DFT results

At the isotropic Eliashberg theory in r²SCAN level, Tc2Ge [I4/mmm] shows a T_c obtained from the isotropic Eliashberg equations with the r²SCAN functional of 2.7 K.
According to isotropic Eliashberg theory in r²SCAN, rock-salt ScSe [Fm-3m] has a T_c obtained from the isotropic Eliashberg equations with the r²SCAN functional of 10.1 K.